Simulation summary

## FePt$_4$ [C2, no. 5]
DFT (r2SCAN) results
magnetisation: 0.76 T
spin polarisation at Fermi level: -34 %

## Mg$_2$GeSi$_2$O$_8$ [C2/m, no. 12], neutral vacancy on the Mg sublattice (VMg), 26-atom simulation cell
hybrid DFT (HSE06) results
calculated widest gap near the Fermi level: 2.299 eV
calculated gap between filled and empty levels: 2.299 eV
net spin moment of the cell: 2 μB
largest spin moment on one atom: 0.752 μB

## Mg$_2$TeS$_4$ [Fdd2, no. 43]
r2SCAN shifted to the HSE06 gap results
calculated onset above band gap: 0.28 eV
onset of direct absorption at 10 per μm: 2.16 eV
direct absorption at 589 nm: 6.6 per μm
efficiency of an ideal solar cell 0.5 μm thick by direct absorption: 19.4 %

## C$_5$H$_{10}$F$_2$N$_2$ [C2/c, no. 15]
r2SCAN+rVV10 results
mean electron effective mass: 2.10 electron masses

## ScPtP(001) surface [Pnma, no. 62], Pt-terminated, with P beneath
DFT (r2SCAN) results
tensile surface stress averaged over directions: 1.5 N/m

## dhcp Al [P6$_3$/mmc, no. 194], (0001) plane strained biaxially by +2.25%
DFT (r2SCAN) results
strain normal to the (0001) plane: -1.568 %

## Al2TeS2 [I41md]
r2SCAN+rVV10 results
formation energy: -1.03 eV per atom

## MgRh$_6$As$_4$(11-20) surface [P-6m2, no. 187], RhAs-terminated, with Rh beneath
DFT (r2SCAN) results
tensile surface stress averaged over directions: 1.7 N/m

## Ti$_4$VZn$_5$ [Pmmm, no. 47]
DFT (r2SCAN) results
electrons per atom (filled shells, Ti 3d): 3.2
band centre from the Fermi level (filled shells, Ti 3d): -1.44 eV
electrons per atom (filled shells, V 3d): 4.1
band centre from the Fermi level (filled shells, V 3d): -1.50 eV
electrons per atom (filled shells, Zn 3d): 9.9
band centre from the Fermi level (filled shells, Zn 3d): -7.22 eV

## Cs2PuI2Cl4 [C2/m]
r2SCAN+U results
quadrupole coupling size (I): 309 MHz
highest NQR line (I): 92.6 MHz
field gradient Vzz (Cl): 3.89 ×10²¹ V/m²
field gradient's asymmetry (Cl): 0.11
quadrupole coupling size (Cl): 7.68 MHz
highest NQR line (Cl): 3.85 MHz

## Bi$_2$MgCrO$_6$ [P-1, no. 2]
r2SCAN+U results
quadrupole coupling size (Mg): 3.03 MHz
highest NQR line (Mg): 0.865 MHz
field gradient Vzz (Cr): 6.57 ×10²¹ V/m²
field gradient's asymmetry (Cr): 0.74
quadrupole coupling size (Cr): 23.8 MHz
highest NQR line (Cr): 12.9 MHz

## AgCu$_2$GeF$_8$ [P-1, no. 2]
r2SCAN+U results
field gradient Vzz (Ag): -10.1 ×10²¹ V/m²
field gradient's asymmetry (Ag): 0.83
field gradient Vzz (Cu): 9.78 ×10²¹ V/m²
field gradient's asymmetry (Cu): 0.24
quadrupole coupling size (Cu): 52.0 MHz
highest NQR line (Cu): 26.3 MHz

## CsTaSb$_2$O$_8$ [C2/m, no. 12]
TASK results
mean electron effective mass: 0.88 electron masses

## Zr$_3$Ni$_{20}$B$_6$ [Fm-3m, no. 225]
DFT (r2SCAN) results
colour CIELAB (L*): 80
colour CIELAB (a*): -1
colour CIELAB (b*): 7
colour CIELAB (C*): 7

## Mn$_4$AuAlC$_2$ [P-6m2, no. 187]
DFT (r2SCAN) results
largest spin moment within a sphere: 2.71 μB
mean spin splitting in the top 1 eV of filled states: 0.031 eV
mean spin splitting in the bottom 1 eV of empty states: 0.022 eV
largest spin polarisation of a current: 0.0 %
best other order less best altermagnet: 1.0 meV per magnetic atom

## thortveitite (Sc2Si2O7) [C2/m], Sc vacancy
r2SCAN with HSE06 band edges results
zero phonon line (electron capture at charge -2): 3.65 eV
relaxation energy (electron capture at charge -2): 1.41 eV
mean phonon energy (electron capture at charge -2): 77 meV
lower bound on the Huang Rhys factor (electron capture at charge -2): 18.3
classical barrier to nonradiative capture (electron capture at charge -2): 0.89 eV
emission peak if radiative (electron capture at charge -2): 2.24 eV

## Na4UMo4O16 [I41/a]
r2SCAN+U results
mean on site force constant (Na): 47 N/m
mean on site force constant (U): 267 N/m
mean on site force constant (Mo): 940 N/m
mean on site force constant (O): 250 N/m

## amorphous In51Sn24Si14Ga11 oxide
r2SCAN+rVV10 results
remark: a learned potential made the glass
density: 6.100 g/cm³
Young's modulus: 104.763 GPa
mean coordination of the cations: 5.455
mean bond length: 2.058 Å
formation energy: -1.986 eV/atom

## MgTa$_2$O$_6$ [Pbcn, no. 60], Mg self-interstitial (Mg$_\text{i}$), in the growth regime where the defect forms most readily
r2SCAN with HSE06 band edges results
remark: further charges may be stable
formation energy with Fermi level at valence band top (charge +2): -6.60 eV
formation energy with Fermi level at valence band top (charge +1): -1.69 eV
formation energy with Fermi level at valence band top (charge 0): 3.29 eV

## Pb$_5$CdSeTe$_5$ [P3m1, no. 156], (0001) plane strained biaxially by -2.4%
PET-OMAD-S (machine-learned potential) results
energy relative to the unstrained cell: 5.511 meV/atom
mean in-plane stress, positive in tension: -1.232 GPa

## Fm-3m Pt(100) on I-42m Cu2CdSiTe4(001)
r2SCAN+rVV10 with HSE06 band edges results
remark: this method failed a lab check: a barrier's change between two metals on one substrate
electron barrier: 0.796 eV
hole barrier: 0.344 eV

## KNaS [Pnma, no. 62]
DFT (r2SCAN) results
mean phonon frequency (K): 114 cm-1
mean phonon frequency (Na): 169 cm-1
mean phonon frequency (S): 170 cm-1

## Sc$_3$PdSn$_3$ [C2/m, no. 12], 119Sn Mössbauer spectroscopy
DFT (r2SCAN) results
mean isomer shift against CaSnO3 or SnO2: 1.80 mm/s

## Ba$_2$Al$_2$O$_5$ [Imma, no. 74], p-type conduction
r2SCAN + spin-orbit coupling results
Seebeck coefficient at 900 K (doping 1e+18 per cm³): 817 μV/K
Seebeck coefficient at 900 K (doping 1e+19 per cm³): 619 μV/K
Seebeck coefficient at 900 K (doping 1e+20 per cm³): 421 μV/K
Seebeck coefficient at 900 K (doping 1e+21 per cm³): 227 μV/K

## KSb$_2$Se$_4$ [P-1, no. 2]
r2SCAN+rVV10 results
mean Bader charge (K): 0.83 e
mean Bader charge (Sb): 0.95 e
mean Bader charge (Se): -0.68 e

## GaAl$_2$BN$_4$ [I-42m, no. 121], external pressure of 9 GPa
DFT-PBEsol results
static dielectric constant: 9.2

## GdNbSiN$_4$ [Pna2$_1$, no. 33]
r2SCAN+rVV10 results
calculated least direct gap: 2.11 eV

## KNiNp$_2$S$_4$ [Cmcm, no. 63]
DFT (r2SCAN) results
net magnetic moment: 0.88 μB per atom

## SrZrO3 [Cmcm]
r2SCAN0 results
calculated band gap: 6.21 eV

## TiMn2Al [P4/mmm], neutral Ti vacancy, 32-atom cell
DFT (r2SCAN) results
remark: doubtful
mean outward shift of the defect site's first shell of neighbours: -0.082 Å
largest shift of a host atom: 0.083 Å

## PaHg [P-6m2, no. 187]
DFT (r2SCAN) results
states at the Fermi level: 1.45 per eV per atom

## Ca3Mg4Pd4 [Immm]
DFT (r2SCAN) results
reflectance (450 nm): 55 %
reflectance (550 nm): 69 %
reflectance (633 nm): 73 %
reflectance (650 nm): 74 %